First-principles data

When CoTi2WN5 (P-1) is calculated with r2SCAN, the density is 7.15 g cm⁻³ and the cohesive energy per atom is 6.05 eV atom⁻¹.

We ran r2SCAN+U on Na$_2$MgMnF$_6$ (#33) and found that its density is 3.35 g cm⁻³ and its formation energy with respect to competing phases is 5 meV/atom.

We ran r2SCAN+rVV10 on glassy Te$_{0.55}$Ge$_{0.45}$ (remark: a learned potential made the glass) and found that its density is 5.54 g cm⁻³.

When LaNi$_2$GeSb (#129) is calculated with r2SCAN, the density is 8.06 g cm⁻³ and the B is 113 GPa.